Simulation summary

- Cr3GeN [P-42_1m]: DFT (r2SCAN) cell volume V (10 atoms) 125.7 Å³, volume per atom 12.57 Å³